First-principles data

| Crystal | Symmetry | Case | Functional | Remark | Result |
|---|---|---|---|---|---|
| trigonal N4Y3Zr2(01-13) surface | P-3m1 | - | DFT (r2SCAN) | - | work function Φ 2.47 eV |
| tetragonal CuAl2(101)/α-Tl(0001) interface | - | - | r2SCAN+rVV10 | - | ideal work of separation 1.31 J/m2; shortest nearest-neighbor distance across the interface 2.71 Å; work function of CuAl2 minus that of Tl 0.91 eV |
| TiF3 | C2/c | - | r2SCAN+U | - | electron effective mass along the c axis 1.6 mₑ; b-axis electron effective mass 1.9 mₑ; electron effective mass perpendicular to the bc plane 27 mₑ |
| SZn | - | interstitial silicon (Si_{i}) diffusion, zinc-blende, +4 charge state | RPA+ on r2SCAN's orbitals | In r2SCAN a form with the displaced host atom further from the guest, or the host further rearranged, lies up to 0.5 eV below the lowest compact form; this method missed its lab check | migration energy Em for 3D transport 2.42 eV |
| orthorhombic Si2N2O(110)/hexagonal Ru(0001) interface | - | - | r2SCAN+rVV10 | this method missed its lab check | out-of-plane static dielectric constant of the film material (bulk value) 5.92; bulk electronic dielectric constant of the film material normal to the interface 3.20 |
| Ga3Sn | I4/mmm | - | DFT (r2SCAN) | - | imaginary part of the interband dielectric function at 3 eV 6.8; imaginary part of the interband dielectric function at 5 eV 1.3 |
| trigonal BaO6TeZr | P-31c | hole carriers | r2SCAN+SOC | - | maximum PF/τ at room temperature 11 ×10¹⁰ W/(m K² s); maximum PF/τ at 600 K 11 ×10¹⁰ W/(m K² s); maximum PF/τ at 900 K 11 ×10¹⁰ W/(m K² s) |
| triclinic C22H16N2O2 | P-1 | - | r2SCAN+rVV10 shifted to the HSE06 gap | - | calculated absorption threshold measured from the band-gap energy 0.19 eV; threshold energy for direct absorption of 10 per micrometer 2.14 eV; photovoltaic efficiency limit of a 0.5 μm film from direct optical transitions 13.8 % |
| monoclinic BiSe7Sn4 | Cm | - | r2SCAN+rVV10 | - | Bi 6s partial density of states at the Fermi level per eV per Bi atom 0.047; Bi 6p partial density of states at the Fermi level per eV per Bi atom 0.24; Sn 5s partial density of states at the Fermi level per eV per Sn atom 0.29; Sn 5p partial density of states at the Fermi level per eV per Sn atom 0.066; Se 4p partial density of states at the Fermi level per eV per Se atom 0.37 |
| monoclinic C22F14 | P21/c | ε_biax = -2% in the (010) plane | rVV10 | - | hole effective mass (harmonic mean over directions) 2.574 mₑ; energy difference ΔE with respect to the unstrained lattice 0.908 meV/atom; average in-plane stress (σxx + σyy)/2 (tensile > 0) -0.679 GPa |
| WNb3Si3Ge | Pm | - | DFT-PBEsol | without LO-TO splitting | highest phonon wavenumber at q = 0 (without LO–TO splitting) 429 cm⁻¹ |
| tetragonal BaNb4O6(001)/cubic LaN(100) interface | - | - | r2SCAN+rVV10 | this method failed a lab check: work of separation | ideal work of separation 1.52 J/m2 |
| Ba4GaIr2O10 | Cmc21 | - | DFT (r2SCAN) | - | mean Bader charge on barium atoms 1.60 e; mean Bader charge on gallium atoms 1.94 e; mean Bader charge on iridium atoms 1.75 e; mean Bader charge on oxygen atoms -1.18 e |
| monoclinic B2F8Pb | C2/m | - | DFT (r2SCAN) | - | calculated band gap Eg 6.49 eV |
| orthorhombic Ca2NZn | Cmcm | - | DFT (r2SCAN) | - | G-modulus 18.5 GPa; elastic modulus 49.1 GPa; transverse contraction ratio 0.33; density ρ 3.25 g/cm3; K 44.6 GPa; Ranganathan–Ostoja-Starzewski anisotropy index 5.8 |
| tetragonal AsOSe2Y | P4/nmm | - | r2SCAN+rVV10 | - | EFG Vzz (Y) 6.63 ×10²¹ V/m²; EFG asymmetry (Y) 0.00; EFG Vzz (As) -7.21 ×10²¹ V/m²; EFG asymmetry (As) 0.00; magnitude of e²qQ/h at the As site 54.2 MHz; highest ν_NQR(As) 27.1 MHz |